Formula	Space group	Case	Functional	Remark	Result
Ba2Rh2Cu	Immm	-	r2SCAN meta-GGA	-	plasma frequency ω_p 3.17 eV; RMS Fermi velocity 3.66 ×10⁵ m/s; ρ_0 × λ 20.1 ×10⁻¹⁶ Ω m²; minimum unscreened plasma frequency 1.85 eV; ħω_p (max) 3.75 eV; ρλ along the most favorable axis 13.5 ×10⁻¹⁶ Ω m²
TaRhIrPd	Pmmm	-	r2SCAN meta-GGA	-	color coordinate L* 82; CIELAB a* (+ red, − green) -2; color parameter b* -1; CIE 1976 a,b chroma 2
Zn3Ta2O8	C2/c	-	r2SCAN meta-GGA	-	rms vibrational amplitude of O in the a direction at 298 K 0.086 Å; rms displacement of O along the b axis at 298 K 0.088 Å; rms vibrational amplitude of oxygen in the c direction at 298 K 0.089 Å
amorphous Ca0.6Y0.4O1.2 on top of GaN	-	-	r2SCAN meta-GGA	a learned potential made the glass	density of the dielectric 3.628 g cm⁻³; optical dielectric constant of the insulator 3.390
Y2Rh3ZnGa4	P-4m2	-	r2SCAN meta-GGA	-	volume per atom 18 A^3/atom
NbPd3Se4	P-43m	-	r2SCAN+rVV10	-	wavelength of the reflectance dip 650 nm; minimum reflectance of the dip 17 %
Tl2InPuS4	P2/m	-	HSE06 hybrid DFT	-	calculated electronic band gap 0.7 eV
Heusler Pd2MnAl	Fm-3m	(110) surface, ending in Pd2MnAl over Pd2MnAl	r2SCAN meta-GGA	-	vacuum work function 4.6 eV
ilmenite-type ZnTiO3	R-3	-	r2SCAN+rVV10	-	modulus of rigidity (G) 66 GPa; Young's modulus 179 GPa
Na2PuHf2Se6	C2/m	-	r2SCAN+rVV10	-	Pu spin moment magnitude (with SOC) 4.78 μ_B; Hf spin moment magnitude (with SOC) 0.15 μ_B
BaSr2GaO4F	I4/mcm	H interstitial (H_i), growth conditions giving the lowest defect formation energy	r2SCAN with HSE06 band edges	-	ΔE_f(q = +1) with the Fermi energy at the VBM -2.02 eV; ΔE_f(q = -1) with the Fermi energy at the VBM 6.24 eV
V2SnC MAX phase	P63/mmc	-	r2SCAN meta-GGA	-	V spin moment magnitude (with SOC) 0.20 μ_B